Crystal	Symmetry	Case	experiment	Method	Work function Φ [eV]
ScCuSn	F-43m, cubic	(110) slab	-	r2SCAN meta-GGA	4.11
Zr3PbO	Cmcm, orthorhombic	(001) slab, outermost layer Zr, subsurface O	-	r2SCAN meta-GGA	3.29
RbCo3O6	C2/m, monoclinic	(010) slab, film thickness 16.8 Å	-	WC	5.38
Ta10Ga6C	P-31m, trigonal	(0001) slab, outermost layer a half-occupied layer of Ta, subsurface Ta3Ga3	-	r2SCAN meta-GGA	3.79
MnNb3Se6	P6_322, hexagonal	(10-11) slab, outermost layer Se, subsurface Nb and Se	-	r2SCAN meta-GGA	4.56
C49 hafnium disilicide	-	(021) slab, outermost layer Si, subsurface Si and Hf	HfSi2 (Cmcm): work function 4.51 eV (298 K)	r2SCAN meta-GGA	4.82
MgZr3PdPt2Al2	Amm2, orthorhombic	(011) slab, outermost layer Mg, subsurface Pt	-	r2SCAN meta-GGA	4.00
HfTiPd2Cu2In2	P-4m2	(001) surface, ending in half a plane of PdCu over TiIn	-	r2SCAN meta-GGA	4.40
Mg2Au9	C2/m, monoclinic	(001) slab, film thickness 18.7 Å	-	HSE06 hybrid DFT	4.76
Hf3ZrGa2	Fmm2, orthorhombic	(010) slab, outermost layer HfZr, subsurface Hf	-	r2SCAN meta-GGA	3.38
TaFe	Pm-3m, cubic	(110) slab, film thickness 8.6 Å	-	DFT-LDA	4.66
HfZr2O3	P-62m, hexagonal	(10-11) slab	-	r2SCAN meta-GGA	3.16
Y3Ir2	I4/mcm, tetragonal	(110) slab, outermost layer Y8Ir10, subsurface Ir	-	r2SCAN meta-GGA	3.44
LaTaGe3	P63/mmc	(10-11) surface, ending in half a plane of Ge over Ta	-	r2SCAN meta-GGA	4.59
Sc2Zn2Sn	P4/mbm	(100) surface, 10.2 Å film	-	r2SCAN meta-GGA	3.51
LuCuIn	P-62m	(10-10) surface, 6.3 Å film	-	DFT (PBEsol)	3.50
Ir3Si2	R-3c, rhombohedral	(10-14) slab	-	r2SCAN meta-GGA	4.89
LaZnAl	C2/m, monoclinic	(110) slab, film thickness 15.8 Å	-	r2SCAN meta-GGA	3.12
NbGa2Al	I-4m2	(112) surface, ending in NbGa2Al over NbGa2Al	-	r2SCAN meta-GGA	4.27
Pt2Au	I4/mmm, tetragonal	(110) slab, film thickness 7.9 Å	-	r²SCAN+SOC	5.54
PtZn3	Pm-3m	(211) surface	-	r2SCAN meta-GGA	4.52
MgAg3In3	-	(0001) film, about 11 Å thick (on the ordered crystal's own axes)	-	DFT (PBEsol)	4.19
Ta2NbRe	Fm-3m	(331) surface	-	r2SCAN meta-GGA	4.17
La2Cu5Ga3	Ibam, orthorhombic	(130) slab	-	r2SCAN meta-GGA	3.58